When Re₂La₃O₁₀ (C2/m) is calculated with DFT (r2SCAN), the energy above the ground-state hull is 0.0 meV/atom, the cohesion energy is 6.54 eV atom⁻¹, the theoretical density is 7.87 g cm⁻³ and the formation energy with SOC is -2.848 eV atom⁻¹. We ran r2SCAN+rVV10 on Ga₄InAgTe₈ (C2) and found that its energy above the ground-state hull is 0.0 meV/atom, its cohesion energy is 3.09 eV atom⁻¹, its theoretical density is 5.71 g cm⁻³ and its formation energy with SOC is -0.366 eV atom⁻¹. We ran r2SCAN+rVV10 on C12H32Br2NiO4S6 (P-1) and found that its energy above the ground-state hull is 55 meV/atom, its cohesion energy is 3.95 eV atom⁻¹ and its theoretical density is 1.96 g cm⁻³. We ran DFT (r2SCAN) on ScAgNa₂F₆ (R3) and found that its energy above the ground-state hull is 23 meV/atom, its cohesion energy is 4.56 eV atom⁻¹ and its theoretical density is 3.67 g cm⁻³.